Computed values

Sn-119 Mossbauer data on rhombohedral RhIr2Sn4 [R-3m, No. 166] was studied in r2SCAN meta-GGA, where its average Mössbauer isomer shift (IS) referenced to CaSnO3 or SnO2 equals 1.71 mm/s.
Within r2SCAN meta-GGA, Sn-119 Mossbauer data on orthorhombic Pd5AuSn4 [Immm, No. 71] is found to have an average Mössbauer isomer shift (IS) referenced to CaSnO3 or SnO2 of 1.95 mm/s.